MgRhSi (P4/nmm) by DFT (r2SCAN) -> unscreened plasma energy of free electrons 4.90 eV, least unscreened plasma energy over polarisations 4.75 eV, lowest plasmon 18.05 eV, plasmonic quality −ε1/ε2 at 633 nm 0.11, sunlight absorbed by an opaque piece 45 %, daylight through a 10 nm film 32 %